First-principles data

orthorhombic Sr6P3F [Cmc2_1] was studied in r2SCAN+rVV10, where its mean Bader charge (Sr) equals 1.31 e, its mean Bader charge (P) equals -2.31 e and its mean Bader charge (F) equals -0.95 e. Within DFT-r2SCAN, tetragonal LaAu2Ga2 [P4/nmm] is found to have a mean Bader charge (La) of 1.65 e, a mean Bader charge (Au) of -1.14 e and a mean Bader charge (Ga) of 0.31 e. KAlP2S6 [Fdd2] was studied in r2SCAN+rVV10, where its mean Bader charge (K) equals 0.83 e, its mean Bader charge (Al) equals 2.36 e, its mean Bader charge (P) equals 1.28 e and its mean Bader charge (S) equals -0.96 e. Within DFT-r2SCAN, monoclinic Ni4ZnSb [C2/m] is found to have a mean Bader charge (Ni) of -0.13 e, a mean Bader charge (Zn) of 0.31 e and a mean Bader charge (Sb) of 0.23 e. Within r2SCAN+rVV10, rhombohedral Ba3Al3As5 [R-3c] is found to have a mean Bader charge (Ba) of 1.39 e, a mean Bader charge (Al) of 2.00 e and a mean Bader charge (As) of -2.03 e. Within r2SCAN+rVV10, SrHgCl6 [P-1] is found to have a mean Bader charge (Sr) of 1.63 e, a mean Bader charge (Hg) of 0.93 e and a mean Bader charge (Cl) of -0.43 e. Cu2ZnO4 [R3m] was studied in DFT-r2SCAN, where its mean Bader charge (Cu) equals 1.39 e, its mean Bader charge (Zn) equals 1.40 e and its mean Bader charge (O) equals -1.05 e. Within DFT-r2SCAN, orthorhombic Sr2Ir2O7 [Imma] is found to have a mean Bader charge (Sr) of 1.63 e, a mean Bader charge (Ir) of 2.08 e and a mean Bader charge (O) of -1.06 e. Within DFT-r2SCAN, orthorhombic ThCu6 [Pnma] is found to have a mean Bader charge (Th) of 1.73 e and a mean Bader charge (Cu) of -0.29 e. rhombohedral LaYBiTe [R3m] was studied in r2SCAN+rVV10, where its mean Bader charge (La) equals 1.50 e, its mean Bader charge (Y) equals 1.69 e, its mean Bader charge (Bi) equals -1.71 e and its mean Bader charge (Te) equals -1.49 e. Within DFT-r2SCAN, orthorhombic Y5RuIr2 [Pbam] is found to have a mean Bader charge (Y) of 1.50 e, a mean Bader charge (Ru) of -2.57 e and a mean Bader charge (Ir) of -2.47 e. Within DFT-r2SCAN, BaIr3Si7 [R-3c] is found to have a mean Bader charge (Ba) of 1.17 e, a mean Bader charge (Ir) of -1.43 e and a mean Bader charge (Si) of 0.45 e. Within DFT-r2SCAN, HfZrSb [I4/mmm] is found to have a mean Bader charge (Hf) of 1.12 e, a mean Bader charge (Zr) of 0.71 e and a mean Bader charge (Sb) of -1.84 e. tetragonal Ru2Zn2P [P4/mbm] was studied in DFT-r2SCAN, where its mean Bader charge (Ru) equals -0.34 e, its mean Bader charge (Zn) equals 0.42 e and its mean Bader charge (P) equals -0.16 e. tetragonal IrAsO4 [I4_1md] was studied in DFT-r2SCAN, where its mean Bader charge (Ir) equals 1.66 e, its mean Bader charge (As) equals 2.66 e and its mean Bader charge (O) equals -1.08 e. rhombohedral Sc4MgIr2Cu [R-3m] was studied in DFT-r2SCAN, where its mean Bader charge (Sc) equals 1.51 e, its mean Bader charge (Mg) equals 1.38 e, its mean Bader charge (Ir) equals -3.23 e and its mean Bader charge (Cu) equals -0.96 e. Within DFT-r2SCAN, monoclinic TlZn(SO4)Cl [P2_1/c] is found to have a mean Bader charge (Tl) of 0.85 e, a mean Bader charge (Zn) of 1.36 e, a mean Bader charge (S) of 4.08 e, a mean Bader charge (Cl) of -0.65 e and a mean Bader charge (O) of -1.41 e. orthorhombic Y2MnB10 [Pbam] was studied in DFT-r2SCAN, where its mean Bader charge (Y) equals 1.93 e, its mean Bader charge (Mn) equals 0.55 e and its mean Bader charge (B) equals -0.44 e. Within r2SCAN+U, trigonal GdCoTeO6 [P-31c] is found to have a mean Bader charge (Gd) of 2.30 e, a mean Bader charge (Co) of 1.54 e, a mean Bader charge (Te) of 3.43 e and a mean Bader charge (O) of -1.21 e. orthorhombic Sc2Zn2Ga3 [Cmcm] was studied in DFT-r2SCAN, where its mean Bader charge (Sc) equals 1.53 e, its mean Bader charge (Zn) equals -0.24 e and its mean Bader charge (Ga) equals -0.85 e. orthorhombic PbNiPdO4 [Imma] was studied in r2SCAN+U, where its mean Bader charge (Pb) equals 1.42 e, its mean Bader charge (Ni) equals 1.31 e, its mean Bader charge (Pd) equals 1.42 e and its mean Bader charge (O) equals -1.04 e. Within r2SCAN+rVV10, triclinic C12H14ClN4O7Re [P-1] is found to have a mean Bader charge (Re) of 1.62 e, a mean Bader charge (C) of 0.49 e, a mean Bader charge (O) of -1.12 e, a mean Bader charge (N) of -1.13 e, a mean Bader charge (H) of 0.12 e and a mean Bader charge (Cl) of 3.30 e. Within DFT-r2SCAN, orthorhombic Y3Ni3Ir [Cmcm] is found to have a mean Bader charge (Y) of 1.55 e, a mean Bader charge (Ni) of -1.02 e and a mean Bader charge (Ir) of -1.60 e. Within DFT-r2SCAN, monoclinic neodymium hydroxychloride [P2_1/m] is found to have a mean Bader charge (Nd) of 2.27 e, a mean Bader charge (O) of -1.32 e, a mean Bader charge (H) of 0.57 e and a mean Bader charge (Cl) of -0.78 e.